Simulation summary

formula & symmetry & functional & remark & result \\
\hline
Co2S3 (cobalt sesquisulfide) & R-3 & r²SCAN & - & mean field temperature 140 K \\
intermetallic ScMn4Al8 & I4/mmm & r²SCAN & With all its spins parallel, the crystal lies 22 meV per spin above this order in r2SCAN, which is far less than in the model. So its spins don't follow the model, and none of these values can be relied on & mean field temperature 1090 K; Curie Weiss temperature -870 K; magnon bandwidth 366 meV; fastest magnon speed 130 km/s \\
Cs2CrSe2S & C2/c & r2SCAN+rVV10 & - & mean field temperature 179 K; Curie Weiss temperature 179 K; magnon bandwidth 86 meV \\
barium strontium copper oxide (BaSrCuO3) & C2/m & r²SCAN & - & mean field temperature 448 K; Curie Weiss temperature -325 K; magnon bandwidth 495 meV; fastest magnon speed 290 km/s \\
V4Ru5Zn & P4/mmm & r²SCAN & - & mean field temperature 176 K; Curie Weiss temperature 176 K \\
cesium iron scandium telluride (CsFeScTe3) & P21/m & r2SCAN+rVV10 & - & mean field temperature 603 K; Curie Weiss temperature 540 K; magnon bandwidth 209 meV \\
PtInF6 & P-1 & r²SCAN & - & mean field temperature 4.4 K; Curie Weiss temperature -3.5 K; magnon bandwidth 2.7 meV; fastest magnon speed 1.9 km/s \\
Ti3FeAl3Si2 & P-62m & r²SCAN & - & mean field temperature 212 K; fastest magnon speed 44 km/s \\
intermetallic LaMgCo & Cmcm & r²SCAN & - & mean field temperature 1410 K; Curie Weiss temperature 1210 K \\
YCrGeO5 & Pbam & r²SCAN & - & mean field temperature 222 K; Curie Weiss temperature -221 K; slowest magnon speed 3.8 km/s \\